monoclinic Pt2IrNiSi4 in Pm by PBEsol → cell volume 111.6 Å³, number of formula units Z 1, volume per atom 13.95 Å³